First-principles data

We ran HSE06 on As on Si's site next to interstitial F in α-quartz SiO2 (P3221) and found that its metastable (0/-) level relative to the valence band maximum is 5.69 eV and its metastable (0/-) level's depth below the conduction band minimum is 2.09 eV.